MnW5 (space group Cmmm), magnetic moments reversed on every other (001) plane by DFT (PBEsol) -> mean atomic volume 14.9 Å^3/atom
SrCaZrPbO6 (space group R3) by MS-PBEl -> mean atomic volume 14.5 Å^3/atom